Simulation summary

## PbCd2SeS2 in Cm
r²SCAN results
unit cell volume (Z = 2): 351.8 Å³
volume per atom: 29.32 Å³

## Zr3Nb3CN5 in Cm
PET-OMAD-S (machine-learned potential) results
unit cell volume (Z = 2): 268.3 Å³